Calculated properties

MgCd₂ZnS₄ (space group P4̄2m) was studied in PET-MAD-S 1.6 (machine-learned potential) (remark: without LO-TO splitting), where its highest-frequency Γ mode without LO–TO splitting equals 343 1/cm.

Cs2NpO2F4 (space group C2/m) was studied in r2SCAN+U, where its Np-site μ_spin magnitude (incl. SOC) equals 0.75 Bohr magnetons and its total spin mag. moment incl. SO coupling equals 0.93 μB per formula unit.

In2WO6 (space group Pnnm) was studied in r2SCAN, where its formation energy per atom equals -1.97 eV/atom.

Within r2SCAN, Mg₂Rh₅BeB₂ (space group P4/mbm) is found to have a modulus of rigidity (G) of 97.3 GPa, an E-modulus of 251 GPa, a Poisson's ratio (μ) of 0.29, a D_calc of 8.23 g/cm3, an inverse volume compressibility of 199 GPa and a universal elastic anisotropy (AU) of 0.31.

Tl₄LaY₃Te₈ (space group R3̄m) was studied in r2SCAN+rVV10, where its mean atomic volume equals 34.9 A^3/atom.

Within r2SCAN+rVV10 with HSE06 band edges, fluorine replacing selenium (F_Se) in GeSe₂ (space group Fdd2) (Wyckoff site 16b, x = 0.06, y = 0.13, z = 0.67, growth conditions minimizing the defect formation energy) is found to have a formation energy at the VBM for charge state +1 of -0.01 eV, a formation energy at the VBM for charge state 0 of 1.29 eV and a formation energy at the VBM for charge state -1 of 2.67 eV.

CrRhGeO₆ (space group P4₂nm) was studied in r2SCAN+U, where its magnetic moment per atom equals 0.11 μ_B/atom.

Within HSEsol, Na2TaBiO6 (space group R3) (at 2 GPa) is found to have a calculated direct band gap of 3.167 eV.